Calculated properties

With SevenNet-0 (machine-learned potential), we obtain for Ba₃Hf₂O₇ (I4/mmm, no. 139) a cell volume (Z = 2) of 388.5 Å³ and a volume per atom of 16.19 Å³.

With r²SCAN, we obtain for Ti₂Ta₃C₃N₂ (I4/mmm, no. 139) a cell volume of 210.6 Å³ and a number of formula units Z of 2.

Calculations on BeZn3Te2S2 (Cmm2) with HSE yield a cell volume (Z = 2) of 361.2 Å³.

With Stillinger-Weber (force field), we obtain for Hg3Se2Te (Imm2) a cell volume of 358.8 Å³ and a number of formula units Z of 2.

With HSE, we obtain for SnPbTi₂O₆ (I4mm, no. 107) a cell volume of 270.4 Å³ and a number of atoms in the cell of 20.

Calculations on Zr₂PdNi₃Al₂ (P3m1, no. 156) with HSE yield a cell volume of 120.7 Å³ and a number of atoms in the cell of 8.

Calculations on Tl₂PtS₂ (Pbam, no. 55) with r2SCAN+rVV10 yield a cell volume (Z = 2) of 236.5 Å³.

Calculations on C₁₂H₁₈Cd₂Cl₄N₆Te₂ (P1̄, no. 2) with HSE06+D3(BJ) yield a cell volume of 559.4 Å³, a number of atoms in the cell of 44 and a volume per atom of 12.71 Å³.

Calculations on L1₂-ordered Pt₃Ag with r²SCAN yield a cell volume of 62.48 Å³ and a number of formula units Z of 1.

With DFT-LDA, we obtain for ZnSnN₂ (P6̄m2, no. 187) a cell volume (Z = 1) of 55.85 Å³.

Calculations on ordered Mg₀.₂₅Hg₀.₇₅Se₀.₁₂₅S₀.₁₂₅Te₀.₇₅ (R3m, no. 160) with MACE-MPA-0 (machine-learned potential) yield a cell volume (hexagonal axes) of 1647 Å³ and a number of atoms in the cell of 48.

With GGA-PBEsol, we obtain for Cd₄SSe₂Te (I4̄m2, no. 119) a cell volume of 368.3 Å³ and a number of formula units Z of 2.

With r²SCAN, we obtain for LiRa₃Au (P6̄m2, no. 187) a cell volume of 246.8 Å³ and a number of atoms in the cell of 5.

Calculations on Sr₂Mn₂SnO₈ (C2/m, no. 12) with HSE yield a cell volume of 344.5 Å³, a number of formula units Z of 2 and a volume per atom of 13.25 Å³.

Calculations on Zn3GeO2N2 (Pmc21) with HSE yield a cell volume (Z = 2) of 185.8 Å³.

With PET-OMat-S (machine-learned potential), we obtain for Co₂Pd₂N (P4/mmm, no. 123) a cell volume of 60.52 Å³ and a number of formula units Z of 1.

Calculations on TiTa3Si2 (Fmm2) with r²SCAN yield a cell volume of 380.1 Å³ and a number of formula units Z of 4.

Calculations on ZrZn₅Ga (P4/mmm, no. 123) with GGA-PBEsol yield a cell volume of 117.0 Å³ and a number of formula units Z of 1.

With r²SCAN, we obtain for LaCuTeSe (P3m1, no. 156) a cell volume (4 atoms) of 113.1 Å³.

Calculations on AgCd₂InS₄ (I4̄2m, no. 121) with r2SCAN+D3(BJ)-ATM yield a cell volume of 395.5 Å³, a number of atoms in the cell of 16 and a volume per atom of 24.72 Å³.

With r2SCAN+D3(BJ), we obtain for Ti3S3Se2Te (P3m1) a cell volume (Z = 1) of 193.5 Å³ and a volume per atom of 21.50 Å³.

Calculations on Ti₂Si₃ (P6₃/mmc, no. 194) with r2SCAN+rVV10 yield a cell volume of 164.5 Å³, a number of formula units Z of 2 and a volume per atom of 16.45 Å³.

Calculations on Ti4MoAl3 (I4/mmm) with OFR2 yield a cell volume of 251.8 Å³, a number of formula units Z of 2 and a volume per atom of 15.73 Å³.

Calculations on Mg₂AgGe (F4̄3m, no. 216) with r²SCAN yield a cell volume of 303.2 Å³ and a number of formula units Z of 4.